C11H11N3O2 (space group No. 2)
functional: r2SCAN+rVV10
electrons per atom (filled shells, C 2p): 2.8
band centre from the valence band top (filled shells, C 2p): -5.78 eV
electrons per atom (filled shells, H 1s): 0.7
band centre from the valence band top (filled shells, H 1s): -6.41 eV
electrons per atom (filled shells, O 2p): 4.4
band centre from the valence band top (filled shells, O 2p): -4.35 eV

Ga9Cu2Sc3 (space group No. 71)
functional: DFT-r2SCAN
electrons per atom (filled shells, Sc 3d): 1.9
band centre from the Fermi level (filled shells, Sc 3d): -2.00 eV
electrons per atom (filled shells, Cu 3d): 9.7
band centre from the Fermi level (filled shells, Cu 3d): -3.93 eV
electrons per atom (filled shells, Ga 4s): 1.0
band centre from the Fermi level (filled shells, Ga 4s): -7.30 eV

PtV3Ta2 (space group No. 194)
functional: DFT-r2SCAN
electrons per atom (filled shells, Ta 5d): 4.0
band centre from the Fermi level (filled shells, Ta 5d): -2.16 eV
electrons per atom (filled shells, V 3d): 4.0
band centre from the Fermi level (filled shells, V 3d): -1.75 eV
electrons per atom (filled shells, Pt 5d): 8.7
band centre from the Fermi level (filled shells, Pt 5d): -4.92 eV

Pt6La2Si (space group No. 12)
functional: DFT-r2SCAN
electrons per atom (filled shells, La 5d): 2.1
band centre from the Fermi level (filled shells, La 5d): -3.56 eV
electrons per atom (filled shells, La 4f): 0.2
band centre from the Fermi level (filled shells, La 4f): -2.78 eV
electrons per atom (filled shells, Pt 5d): 9.0
band centre from the Fermi level (filled shells, Pt 5d): -3.48 eV

PaSc2Rb2Se6 (space group No. 12)
functional: r2SCAN+rVV10
electrons per atom (filled shells, Rb 4p): 6.0
band centre from the valence band top (filled shells, Rb 4p): -12.14 eV
electrons per atom (filled shells, Sc 3d): 1.6
electrons per atom (filled shells, Pa 6d): 2.4
electrons per atom (filled shells, Pa 5f): 1.8
band centre from the valence band top (filled shells, Pa 5f): -1.09 eV

CoAg2F5 (space group No. 55)
functional: r2SCAN+U+rVV10
electrons per atom (filled shells, Ag 4d): 9.7
band centre from the Fermi level (filled shells, Ag 4d): -1.52 eV
electrons per atom (filled shells, Co 3d): 7.0
band centre from the Fermi level (filled shells, Co 3d): -3.18 eV
electrons per atom (filled shells, F 2p): 5.7
band centre from the Fermi level (filled shells, F 2p): -4.01 eV

Rb2CsAsCl6 (space group No. 14)
functional: r2SCAN+rVV10
electrons per atom (filled shells, Cs 5p): 6.0
band centre from the valence band top (filled shells, Cs 5p): -6.93 eV
electrons per atom (filled shells, Rb 4p): 6.0
band centre from the valence band top (filled shells, Rb 4p): -9.25 eV
electrons per atom (filled shells, As 4s): 2.0
band centre from the valence band top (filled shells, As 4s): -8.85 eV

C2H3KN8O2 (space group P-1)
functional: r2SCAN+rVV10
electrons per atom (filled shells, K 3p): 6.0
band centre from the valence band top (filled shells, K 3p): -11.62 eV
electrons per atom (filled shells, C 2p): 2.0
band centre from the valence band top (filled shells, C 2p): -6.48 eV
electrons per atom (filled shells, O 2p): 4.5
band centre from the valence band top (filled shells, O 2p): -3.50 eV